Calculated properties

| Compound | Symmetry | Functional | Result |
|---|---|---|---|
| CaTa4O11 | P6322 | r²SCAN + SOC | valence spin splitting 2 meV; valence spin splitting coefficient α 0.07 eV Å; conduction spin splitting 94 meV |
| TeS2 | R-3m | r²SCAN + SOC | valence spin splitting 0.00 meV; valence spin splitting coefficient α 0.00 eV Å; conduction spin splitting 0.00 meV; conduction spin splitting coefficient α 0.00 eV Å |